First-principles data

## MgCd3SeTe2S [Pm]
GGA-PBEsol results
volume of the unit cell: 238.6 Å³
number of formula units Z: 1

## hexagonal SmPt₃H₃ [P6₃/mmc]
HSE06+D3 results
volume of the unit cell: 156.9 Å³
number of formula units Z: 2
volume per atom: 11.21 Å³